## BaMg₅Hg₂ in Immm, No. 71
r2SCAN results
volume of the unit cell (16 atoms): 420.6 Å³